compound; symmetry; theory; result
Ca3Lu4O9; R3, #146; r2SCAN; "NLO coefficient d_powder 1.36 pm/V; maximum SHG coefficient d for parallel pump and harmonic polarizations 1.97 pm/V; nonlinear optical Miller delta δ_M 0.068 pm/V"
AgInSnTe4; I-4, #82; r2SCAN; "NLO coefficient d_powder 194 pm/V; maximum SHG coefficient d for parallel pump and harmonic polarizations 265 pm/V; nonlinear optical Miller delta δ_M 0.219 pm/V"
defect chalcopyrite HgGa2Se4; -; r2SCAN; "NLO coefficient d_powder 45.3 pm/V; maximum SHG coefficient d for parallel pump and harmonic polarizations 61.8 pm/V; nonlinear optical Miller delta δ_M 0.157 pm/V"
BaCa(CO3)2; P21/m; r2SCAN; "NLO coefficient d_powder 0.00 pm/V; maximum SHG coefficient d for parallel pump and harmonic polarizations 0.00 pm/V"
ordered Mg0.5Cd0.5Se0.5S0.5; R3m, #160; r2SCAN; "NLO coefficient d_powder 7.21 pm/V; maximum SHG coefficient d for parallel pump and harmonic polarizations 12.0 pm/V; nonlinear optical Miller delta δ_M 0.119 pm/V"
Ba3B6O11(OH)2; Pc, #7; r2SCAN; "NLO coefficient d_powder 0.41 pm/V; maximum SHG coefficient d for parallel pump and harmonic polarizations 0.76 pm/V; nonlinear optical Miller delta δ_M 0.067 pm/V"
half-Heusler TmNiSb; -; r2SCAN; "NLO coefficient d_powder 171 pm/V; maximum SHG coefficient d for parallel pump and harmonic polarizations 233 pm/V; real part of the refractive index 4.064; nonlinear optical Miller delta δ_M 0.046 pm/V"
BiSiF7; P2_1, #4; r2SCAN; "NLO coefficient d_powder 0.19 pm/V; maximum SHG coefficient d for parallel pump and harmonic polarizations 0.32 pm/V; nonlinear optical Miller delta δ_M 0.066 pm/V"
In2TeS5; P1; r2SCAN; "NLO coefficient d_powder 16.8 pm/V; maximum SHG coefficient d for parallel pump and harmonic polarizations 34.0 pm/V; nonlinear optical Miller delta δ_M 0.115 pm/V"
ordered ZnTe0.2Se0.8; I-4m2, #119; r2SCAN; "NLO coefficient d_powder 24.0 pm/V; maximum SHG coefficient d for parallel pump and harmonic polarizations 32.7 pm/V; nonlinear optical Miller delta δ_M 0.126 pm/V"
Pb5Zr3Ti2O15; Cm; r2SCAN; "NLO coefficient d_powder 6.96 pm/V; maximum SHG coefficient d for parallel pump and harmonic polarizations 12.3 pm/V; nonlinear optical Miller delta δ_M 0.061 pm/V"
Y2WO6; P2_12_12_1, #19; r2SCAN; "NLO coefficient d_powder 0.19 pm/V; maximum SHG coefficient d for parallel pump and harmonic polarizations 0.27 pm/V; nonlinear optical Miller delta δ_M 0.005 pm/V"
LiInSe2; Pna2_1, #33; r2SCAN; "NLO coefficient d_powder 10.3 pm/V; maximum SHG coefficient d for parallel pump and harmonic polarizations 21.2 pm/V; nonlinear optical Miller delta δ_M 0.129 pm/V"
CsDySiS4; P212121; r2SCAN; "NLO coefficient d_powder 0.60 pm/V; maximum SHG coefficient d for parallel pump and harmonic polarizations 0.82 pm/V; nonlinear optical Miller delta δ_M 0.016 pm/V"
SrTa2V2O11; Cm, #8; r2SCAN; "NLO coefficient d_powder 2.13 pm/V; maximum SHG coefficient d for parallel pump and harmonic polarizations 4.18 pm/V; nonlinear optical Miller delta δ_M 0.067 pm/V"
BiCu2AlSe4; I-42m, #121; r2SCAN; "NLO coefficient d_powder 37.4 pm/V; maximum SHG coefficient d for parallel pump and harmonic polarizations 51.1 pm/V; nonlinear optical Miller delta δ_M 0.056 pm/V"
BaGa2GeS6; P1, #1; r2SCAN; "NLO coefficient d_powder 12.9 pm/V; maximum SHG coefficient d for parallel pump and harmonic polarizations 19.8 pm/V; nonlinear optical Miller delta δ_M 0.164 pm/V"
orthorhombic LaS2; -; r2SCAN; "NLO coefficient d_powder 0.00 pm/V; maximum SHG coefficient d for parallel pump and harmonic polarizations 0.00 pm/V"
PtGaTaO6; P4_2nm, #102; r2SCAN; "NLO coefficient d_powder 6.83 pm/V; maximum SHG coefficient d for parallel pump and harmonic polarizations 8.06 pm/V; nonlinear optical Miller delta δ_M 0.053 pm/V"
Nb2O5; P2_12_12_1, #19; r2SCAN; "NLO coefficient d_powder 0.51 pm/V; maximum SHG coefficient d for parallel pump and harmonic polarizations 0.70 pm/V; nonlinear optical Miller delta δ_M 0.011 pm/V"
CaHfO3; P4mm, #99; r2SCAN; "NLO coefficient d_powder 2.96 pm/V; maximum SHG coefficient d for parallel pump and harmonic polarizations 3.53 pm/V; nonlinear optical Miller delta δ_M 0.124 pm/V"